{"formula": "monoclinic ZrHf₅N₆", "sg": "C2/m", "case": "isolated Pd solute atom", "xc": "r²SCAN", "enthalpy of solution of Pd [eV]": 1.37, "solution energy of Pd referenced to its chemical potential at saturation [eV]": 1.86, "misfit volume of Pd [Å^3]": 2.9}